| formula | space group | method | result |
|---|---|---|---|
| ordered In0.2Al0.8Sb | I-4 | SevenNet-l3i5 (machine-learned potential) | conventional cell volume (20 atoms) 627.6 Å³; volume per atom 31.38 Å³ |
| β-MnB | - | vdW-DF-cx | conventional cell volume (Z = 4) 65.52 Å³ |
| SmCsSe2 | R-3m | HSE | conventional cell volume (hexagonal axes) 420.0 Å³; number of atoms in the cell 12 |
| Cd2ZnO3 | Cc | LDA | conventional cell volume 338.8 Å³; number of formula units Z 4 |
| Ca2Bi2(PO4)3Cl | P1 | r2SCAN+rVV10 | conventional cell volume 284.0 Å³; number of formula units Z 1 |
| W2RuAg | Cmmm | HISS | conventional cell volume 120.4 Å³; number of formula units Z 2 |
| LiAsF6 | Fm-3m | HSE | conventional cell volume 432.3 Å³; number of formula units Z 4; volume per atom 13.51 Å³ |
| Ti2V10Ga3Sb | Pmmm | r²SCAN | conventional cell volume (16 atoms) 236.5 Å³ |